Computed values

orthorhombic ScCuSrS₃ (space group No. 63) by r2SCAN+rVV10 => conventional cell volume 474.2 Å³, number of atoms in the cell 24
monoclinic IrSnS₄ (space group No. 12) by r2SCAN+rVV10 => conventional cell volume (Z = 4) 482.2 Å³